{"formula": "Y3Ni2", "sg": "R-3", "xc": "r²SCAN", "density of electronic states at ε_F [per eV per atom]": 1.07}
{"formula": "SrZr2F10", "sg": "C2/c", "xc": "r²SCAN", "bulk-to-shear modulus ratio": 2.15, "speed of sound (longitudinal) [km/s]": 4.15, "transverse sound velocity [km/s]": 2.23, "v_m [km/s]": 2.48, "θ_D [K]": 301, "κ_L,min [W/m·K]": 0.79}